Calculated properties

crystal, symmetry, theory, result, measured
Br1 K4 O12, Im-3, HSE06 hybrid DFT, largest unsigned sphere-projected magnetic moment among oxygen sites 0.46 μ_B, -
As2 Co6 Mg1 P2, Amm2, HSE06 hybrid DFT, largest unsigned sphere-projected magnetic moment among cobalt sites 1.44 μ_B, -
Ca1 F4 Mn1, P4/nbm, HSE06 hybrid DFT, largest unsigned sphere-projected magnetic moment among manganese sites 4.24 μ_B, -
F7 Ir1 La1, P2_1/c, HSE06 hybrid DFT, largest unsigned sphere-projected magnetic moment among iridium sites 0.54 μ_B, -
rhombohedral La2NiMnO6, R-3, HSE06 hybrid DFT, largest unsigned sphere-projected magnetic moment among manganese sites 2.72 μ_B; largest unsigned sphere-projected magnetic moment among nickel sites 1.67 μ_B, "La2NiMnO6 (double perovskite): ordered moment = 3 μB (ceramic, for Mn, neutron diffraction), ordered moment = 1.9 μB (ceramic, for Ni, neutron diffraction)"
C13H5Cl4N2S, P-1, HSE06 hybrid DFT, largest unsigned sphere-projected magnetic moment among nitrogen sites 0.14 μ_B, -